DFT results

| Crystal | Symmetry | Method | Result |
|---|---|---|---|
| Ca6InGaO2 | Fm-3m | MACE-MPA-0 (machine-learned potential) | unit cell volume 919.6 Å³; number of atoms in the cell 40; volume per atom 22.99 Å³ |
| rhombohedral scandia | R-3c, No. 167 | LDA | unit cell volume (hexagonal axes) 336.7 Å³; number of atoms in the cell 30 |
| trigonal Al2Ga3Sb6Tl | P3m1, No. 156 | HISS | unit cell volume (Z = 1) 356.7 Å³ |
| monoclinic Hg4Mg2S4SeTe | Cm, No. 8 | PBEsol | unit cell volume 636.1 Å³; number of atoms in the cell 24 |